First-principles data

| Crystal | Space group | Method | Remark | Result |
|---|---|---|---|---|
| OsC4O4Cl2 | P42/mnm | r2SCAN+rVV10 | - | heat of formation -0.78 eV/atom |
| amorphous Ge27Te38S35 | - | r2SCAN with HSE06's shift | a learned potential made the glass; this method failed a lab check: Tauc gap, between like materials | theoretical optical band gap (Tauc) 0.841 eV |